Simulation summary

| Formula | Symmetry | Functional | Result |
|---|---|---|---|
| CoCu8 | I4/mmm | r²SCAN | unit cell volume 206.6 Å³; number of atoms in the cell 18; volume per atom 11.48 Å³ |
| tetragonal TiIr | - | r²SCAN | unit cell volume 29.74 Å³; number of formula units Z 1 |
| Hg2Mg4Se3Te3 | P3m1 | r2SCAN+D3(BJ) | unit cell volume (Z = 1) 361.8 Å³ |
| Cd6TiO8 | Fm-3m | MS0 | unit cell volume 821.9 Å³; number of formula units Z 4 |
| LaSCl | P4/nmm | PET-OMat-S (machine-learned potential) | unit cell volume (6 atoms) 143.6 Å³ |
| Sr2Pd3Ge | R-3m | SevenNet-l3i5 (machine-learned potential) | unit cell volume (hexagonal axes, 18 atoms) 376.1 Å³ |
| MgNi2O4 | P2/m | r2SCAN+U | unit cell volume (Z = 1) 69.79 Å³ |
| WNb2 | P-3m1 | LDA | unit cell volume (Z = 1) 49.21 Å³ |
| LaBi3Ge3Se3S9 | R3c | r²SCAN | unit cell volume (hexagonal axes) 2822 Å³; number of atoms in the cell 114 |
| FrSnBr3 | Pm-3m | r2SCAN+rVV10 | unit cell volume (Z = 1) 193.5 Å³; volume per atom 38.70 Å³ |
| SrPb5S6 | C2/m | HSE | unit cell volume 642.6 Å³; number of atoms in the cell 24 |
| PtCoNiSi6 | Imm2 | MACE-MPA-0 (machine-learned potential) | unit cell volume (18 atoms) 255.4 Å³ |
| CaLaF5 | C2/c | r²SCAN | unit cell volume 395.6 Å³; number of formula units Z 4; volume per atom 14.13 Å³ |
| Sc2ZrP2H2 | R-3m | r²SCAN | unit cell volume (hexagonal axes) 307.9 Å³; number of atoms in the cell 21 |
| SrCaWMoO8 | I-4 | r²SCAN | unit cell volume (24 atoms) 331.5 Å³ |
| Zn2GeSiSb4 | I-4 | GGA-PBEsol | unit cell volume 440.8 Å³; number of atoms in the cell 16; volume per atom 27.55 Å³ |